With r²SCAN, we obtain for sulvanite-type TaCu<sub>3</sub>Se<sub>4</sub> a mean Cu on-site force constant of 75 N/m, a mean Ta on-site force constant of 366 N/m and a mean Se on-site force constant of 151 N/m. Calculations on RhPrO<sub>3</sub> [Pnma, #62] with r²SCAN yield a mean Pr on-site force constant of 209 N/m, a mean Rh on-site force constant of 421 N/m and a mean O on-site force constant of 186 N/m. Calculations on η-Mn<sub>3</sub>N<sub>2</sub> with r²SCAN yield a mean Mn on-site force constant of 174 N/m and a mean N on-site force constant of 186 N/m. With r²SCAN, we obtain for LiInS2 [Pna21] a mean Li on-site force constant of 46 N/m, a mean In on-site force constant of 167 N/m and a mean S on-site force constant of 124 N/m.